Simulation summary

r2SCAN with HSE06 band edges gives the Lu$_3$Si$_5$/Si(001) contact, with segregated As (remark: this method failed its lab check) an electron barrier height of 0.03 eV and a hole barrier height of 1.09 eV. r2SCAN+rVV10 with HSE06 band edges gives Fm-3m TiN(100) on P4/nmm LaSF(001) (remark: this method failed a lab check: a barrier's change between two metals on one substrate) an electron barrier height of -0.344 eV and a hole barrier height of 2.70 eV. r2SCAN with HSE06 band edges predicts that Co2Si on Ga2AsSb(001) (remark: this method failed a lab check: a barrier's change between two contacts on one III–V crystal; this method failed a lab check: a barrier's change between two nitrides or other such compounds on Si or Ge) has an electron barrier height of 0.19 eV and a hole barrier height of 0.22 eV. r2SCAN with HSE06 band edges predicts that the VIr$_3$/AlGaN$_2$(0001) contact (remark: this method failed its lab check) has an electron barrier height of 2.58 eV and a hole barrier height of 1.61 eV. r2SCAN+rVV10 with HSE06 band edges predicts that the P$\bar{3}$m1 Ag$_2$F(01$\bar{1}$1)/I4$_1$/amd HfSiO$_4$(100) interface (remark: this method failed a lab check: a barrier's change between two metals on one substrate) has an electron barrier height of 3.60 eV and a hole barrier height of 3.69 eV. r2SCAN+rVV10 with HSE06 band edges gives P-3m1 TiTe2(0001) on P-4m2 Ga2AsP(100) [zincblende (110)] (remark: this method failed a lab check: a barrier's change between two metals on one substrate) an electron barrier height of 1.43 eV and a hole barrier height of 0.33 eV. r2SCAN+rVV10 with HSE06 band edges predicts that the Im$\bar{3}$m Mo(100)/I$\bar{4}$2m Zr$_3$GeO$_8$(001) interface (remark: this method failed a lab check: a barrier's change between two metals on one substrate) has an electron barrier height of 1.45 eV and a hole barrier height of 4.27 eV. r2SCAN+rVV10 with HSE06 band edges gives the P4/mmm NbRu(101)/P4/nmm PbClF(001) interface (remark: this method failed a lab check: a barrier's change between two metals on one substrate) an electron barrier height of 1.37 eV and a hole barrier height of 2.92 eV. r2SCAN with HSE06 band edges gives the Nb$_3$Ga$_2$/SiGe(110) contact (remark: this method failed its lab check) an electron barrier height of 0.57 eV and a hole barrier height of 0.47 eV. r2SCAN+rVV10 with HSE06 band edges predicts that the I4$_1$/amd Sn(100)/Fdd2 Au$_2$O$_3$(100) interface (remark: this method failed a lab check: a barrier's change between two metals on one substrate) has an electron barrier height of 0.737 eV and a hole barrier height of 1.76 eV. r2SCAN with HSE06 band edges gives the Lu/Ga$_2$AsSb(001) contact (remark: this method failed a lab check: a barrier's change between two contacts on one III–V crystal; this method failed a lab check: a barrier's change between two nitrides or other such compounds on Si or Ge) an electron barrier height of -0.26 eV and a hole barrier height of 0.67 eV. r2SCAN with HSE06 band edges gives ScNiGa2 on O-terminated diamond(001) (remark: this method failed its lab check) an electron barrier height of 3.46 eV and a hole barrier height of 1.84 eV. r2SCAN with hybrid band edges gives the GaN/amorphous B$_{0.5}$Ba$_{0.5}$O$_{0.91}$N$_{0.23}$ interface (remark: a learned potential made the glass; this method failed a lab check: barrier for electrons) an electron barrier height of 2.108 eV. r2SCAN with HSE06 band edges gives the Zr$_3$Ga$_2$/c-BN(110) contact (remark: this method failed its lab check) an electron barrier height of 2.88 eV and a hole barrier height of 2.90 eV. r2SCAN+rVV10 with HSE06 band edges gives the Tl(0001)/1L-MoSi$_2$N$_4$ junction (remark: this method failed a lab check: a barrier's change between two contacts, against spectra) an electron barrier height of 0.06 eV and a hole barrier height of 2.317 eV. r2SCAN with HSE06 band edges gives the ErSi/Si(001) contact, with segregated Al (remark: this method failed its lab check; 4f levels left out) an electron barrier height of 0.54 eV and a hole barrier height of 0.58 eV. r2SCAN+rVV10 with HSE06 band edges predicts that monolayer MoSe2 on VS2 (remark: this method failed a lab check: a barrier's change between two contacts, against spectra) has an electron barrier height of 1.48 eV and a hole barrier height of 0.327 eV. r2SCAN+rVV10 with HSE06 band edges predicts that P63/mmc Cr2AlC(0001) on P3121 AlPO4(0001) (remark: this method failed a lab check: a barrier's change between two metals on one substrate) has an electron barrier height of 2.32 eV and a hole barrier height of 5.52 eV. r2SCAN with HSE06 band edges gives HfB2 on AlGaAs2(110) (remark: this method failed a lab check: a barrier's change between two contacts on one III–V crystal; this method failed a lab check: a barrier's change between two nitrides or other such compounds on Si or Ge) an electron barrier height of 0.62 eV and a hole barrier height of 1.12 eV. r2SCAN+rVV10 with HSE06 band edges predicts that the Fd$\bar{3}$m ZrMo$_2$(100)/P6$_3$mc MgTe(11$\bar{2}$0) interface (remark: this method failed a lab check: a barrier's change between two metals on one substrate) has an electron barrier height of 0.83 eV and a hole barrier height of 2.29 eV. r2SCAN with HSE06 band edges predicts that Hf2Ga on O-terminated diamond(001) (remark: this method failed its lab check) has an electron barrier height of 2.80 eV and a hole barrier height of 2.49 eV. r2SCAN with hybrid band edges gives amorphous Ho0.8Zr0.2O1.37N0.15 on GaN (remark: a learned potential made the glass; this method failed a lab check: barrier for electrons; 4f levels left out) an electron barrier height of 1.427 eV. r2SCAN+rVV10 with HSE06 band edges gives Pd(111) on a B$_2$O$_3$(01$\bar{1}$1) substrate an electron barrier height of 3.59 eV. r2SCAN with HSE06 band edges gives the VH$_2$/Ge(001) contact (remark: this method failed its lab check) an electron barrier height of 0.52 eV and a hole barrier height of 0.13 eV. r2SCAN+rVV10 with HSE06 band edges predicts that Tl(0001) on an YOF(0001) substrate has an electron barrier height of 2.64 eV. r2SCAN+rVV10 with HSE06 band edges predicts that the Cmcm ZrSi$_2$(010)/Fd$\bar{3}$m La$_2$Hf$_2$O$_7$(110) interface (remark: this method failed a lab check: a barrier's change between two metals on one substrate) has an electron barrier height of 2.10 eV and a hole barrier height of 3.81 eV. r2SCAN with HSE06 band edges predicts that the NbO/SiGe(110) contact (remark: this method failed its lab check) has an electron barrier height of 0.98 eV and a hole barrier height of 0.05 eV. r2SCAN+rVV10 with HSE06 band edges gives Cr(110) on a HfSiO$_4$(101) substrate an electron barrier height of 2.99 eV. r2SCAN+rVV10 with HSE06 band edges gives the Pm$\bar{3}$m ThRh$_3$(110)/Pm$\bar{3}$m CsCl(110) interface (remark: this method failed a lab check: a barrier's change between two metals on one substrate) an electron barrier height of 2.24 eV and a hole barrier height of 4.35 eV. r2SCAN with HSE06 band edges gives ZrSi on Si(001), with segregated As (remark: this method failed its lab check) an electron barrier height of 0.46 eV and a hole barrier height of 0.66 eV. r2SCAN with HSE06 band edges predicts that the Lu$_3$Si$_5$/InAlAs$_2$(001) contact (remark: this method failed a lab check: a barrier's change between two contacts on one III–V crystal; this method failed a lab check: a barrier's change between two nitrides or other such compounds on Si or Ge) has an electron barrier height of 0.87 eV and a hole barrier height of 0.49 eV. r2SCAN with HSE06 band edges predicts that VCoSi on BeTe(001) (remark: this method failed its lab check) has an electron barrier height of 2.21 eV and a hole barrier height of 0.19 eV.